DFT results

Crystal	Symmetry	Method	Sommerfeld coefficient [mJ/(mol K²)]
tetragonal V$_{4}$Fe$_{5}$Ge	P4/mmm	PBEsol+DMFT	115.2